We ran PET-MAD-S 1.6 (machine-learned potential) on Cu₆AuSn [P6̄m2] and found that its unit-cell volume (8 atoms) is 108.4 Å³ and its volume per atom is 13.55 Å³.
When CsK₃Ag₂Bi₂ [Pm] is calculated with PET-OMat-S (machine-learned potential), the conventional cell volume is 318.0 Å³ and the number of formula units Z is 1.
When Fe₅Ga₃ [I4/mmm] is calculated with r2SCAN meta-GGA, the unit cell volume is 203.0 Å³ and the number of formula units Z is 2.
We ran r2SCAN+D4 on arsenic(V) fluoride [Pmmn] and found that its volume of the unit cell (Z = 2) is 170.0 Å³.
We ran PET-MAD-S 1.6 (machine-learned potential) on Na2PtCl6 [Fm-3m] and found that its unit-cell volume (36 atoms) is 876.5 Å³ and its volume per atom is 24.35 Å³.
We ran r2SCAN+rVV10 on Ag₂InGa [P4/mmm] and found that its unit-cell volume is 73.64 Å³ and its number of formula units Z is 1.
When Zr3C [R-3c] is calculated with MACE-MPA-0 (machine-learned potential), the unit cell volume (hexagonal axes) is 452.7 Å³, the number of atoms in the cell is 24 and the volume per atom is 18.86 Å³.
When Sc₄CSe₃ [Cmmm] is calculated with PET-MAD-S 1.6 (machine-learned potential), the unit cell volume is 296.7 Å³ and the number of atoms in the cell is 16.